At the r2SCAN level, Au1 Sn4 Zn2 (space group No. 166) shows an absorption of a small sphere in water (400 to 700 nm) of 9.6 μm²/μm³ and an absorption of a small sphere in water (700 to 1350 nm) of 1.9 μm²/μm³.
According to r2SCAN, TbGa3 (space group Pm-3m) has an absorption of a small sphere in water (400 to 700 nm) of 9.6 μm²/μm³ and an absorption of a small sphere in water (700 to 1350 nm) of 3.8 μm²/μm³.
At the r2SCAN level, Al3 Ca4 Cu1 (space group No. 25) shows an absorption of a small sphere in water (400 to 700 nm) of 37 μm²/μm³ and an absorption of a small sphere in water (700 to 1350 nm) of 5.9 μm²/μm³.
At the r2SCAN level, AlTa4S8 (space group P63/mmc) shows an absorption of a small sphere in water (400 to 700 nm) of 5.4 μm²/μm³ and an absorption of a small sphere in water (700 to 1350 nm) of 2.2 μm²/μm³.
According to r2SCAN, Ge1 Ir1 Mg2 (space group No. 194) has an absorption of a small sphere in water (400 to 700 nm) of 18 μm²/μm³ and an absorption of a small sphere in water (700 to 1350 nm) of 4.6 μm²/μm³.
According to r2SCAN, ordered Mg0.625Hg0.375 (space group No. 193) has an absorption of a small sphere in water (400 to 700 nm) of 9.2 μm²/μm³ and an absorption of a small sphere in water (700 to 1350 nm) of 2.3 μm²/μm³.
At the r2SCAN level, antiperovskite Mn3ZnN (space group Pm-3m) shows an absorption of a small sphere in water (400 to 700 nm) of 16 μm²/μm³ and an absorption of a small sphere in water (700 to 1350 nm) of 5.4 μm²/μm³.
At the r2SCAN level, Ag4 Al4 Ba3 (space group No. 217) shows an absorption of a small sphere in water (400 to 700 nm) of 20 μm²/μm³ and an absorption of a small sphere in water (700 to 1350 nm) of 6.1 μm²/μm³.
According to r2SCAN+rVV10, Se1 Te3 (space group No. 12) has an absorption of a small sphere in water (400 to 700 nm) of 3.7 μm²/μm³ and an absorption of a small sphere in water (700 to 1350 nm) of 0.99 μm²/μm³.
According to r2SCAN, ordered Sc2CuGa0.5Al0.5 (space group No. 166) has an absorption of a small sphere in water (400 to 700 nm) of 17 μm²/μm³ and an absorption of a small sphere in water (700 to 1350 nm) of 7.1 μm²/μm³.
At the r2SCAN level, Ca2 Ga3 Si1 Zn4 (space group No. 115) shows an absorption of a small sphere in water (400 to 700 nm) of 13 μm²/μm³ and an absorption of a small sphere in water (700 to 1350 nm) of 6.9 μm²/μm³.
According to r2SCAN, Mg1 Pd3 Sc4 (space group No. 123) has an absorption of a small sphere in water (400 to 700 nm) of 26 μm²/μm³ and an absorption of a small sphere in water (700 to 1350 nm) of 8.7 μm²/μm³.
According to r2SCAN, Ti6AlC4 (space group Cmcm) has an absorption of a small sphere in water (400 to 700 nm) of 13 μm²/μm³ and an absorption of a small sphere in water (700 to 1350 nm) of 5.4 μm²/μm³.
At the r2SCAN level, La1 Rh2 Zr2 (space group No. 139) shows an absorption of a small sphere in water (400 to 700 nm) of 14 μm²/μm³ and an absorption of a small sphere in water (700 to 1350 nm) of 5.7 μm²/μm³.
According to r2SCAN, Sc4GaTe2Se (space group P2/m) has an absorption of a small sphere in water (400 to 700 nm) of 18 μm²/μm³ and an absorption of a small sphere in water (700 to 1350 nm) of 8.2 μm²/μm³.
According to r2SCAN, Au1 Pd2 Sb1 (space group No. 123) has an absorption of a small sphere in water (400 to 700 nm) of 16 μm²/μm³ and an absorption of a small sphere in water (700 to 1350 nm) of 4.9 μm²/μm³.